Computed values

crystal & symmetry & case & method & remark & result \\
\hline
Na7LiB4O10 & P1 & -2% biaxial strain in the (001) plane & DFT (PBE) & doubtful & hole mass (harmonic mean over directions) 6.936 m_e \\
Bi2OS2 & P4/nmm & - & rev-vdW-DF2 & - & exfoliation energy 36.0 meV/Å² \\
cubic Sr$_2$GaSbO$_6$ & Fm-3m & - & the Bethe-Salpeter equation (on r²SCAN's bands) & - & binding energy of the lowest singlet exciton by the Bethe-Salpeter equation 0.213 eV \\
tetragonal LuVS$_4$ & I4$_1$/amd & - & DFT (PBEsol) & - & volume 22.4 Å³ per atom \\
NbFeSb half-Heusler & - & - & DFT (PBEsol) & - & shear modulus (Hill average) 87.29 GPa; Young's modulus (Hill average) 226.2 GPa; elastic constant C11 342.0 GPa; elastic constant C12 105.4 GPa; elastic constant C44 71.08 GPa \\
orthorhombic Ge$_2$SeBr$_2$ & Pmn2$_1$ & - & r²SCAN+rVV10 & - & density-of-states mass of the electrons 1.23 mₑ; electron mass in the lightest direction 0.30 mₑ; electron mass in the heaviest direction 8.08 mₑ; electrons' distance to the next band at their edge 0.00 eV; density-of-states mass of the holes 1.30 mₑ; hole mass in the lightest direction 0.23 mₑ \\
orthorhombic VO & Pmmn & - & r²SCAN+U & - & magnetic moment 0.00 μB per atom \\
calcium ferrite-type CaAl$_2$O$_4$ & Pnma & - & HSE06 hybrid DFT & - & magnetic moment 0.00 μB per atom \\
tetragonal MgLa$_6$In & P4/mmm & - & r2SCAN meta-GGA & - & formation energy -0.21 eV per atom \\
rhombohedral RbPd$_3$AsTe$_3$ & R3m & - & r²SCAN+rVV10 & - & density 6.04 g/cm³; energy above competing phases 128 meV/atom; cohesive energy 3.52 eV/atom \\
MgGa2Te4 & I-4 & - & r2SCAN meta-GGA & - & electronic permittivity 7.57; lowest optical vibration at Γ 59 cm⁻¹; highest vibration at Γ, with the longitudinal shift 265 cm⁻¹ \\
HfSnSe$_2$Te$_2$ & - & 2D slab, +2% uniaxial strain in its plane, at right angles to a shortest lattice vector & DFT (PBEsol) & doubtful & work function 5.56 eV \\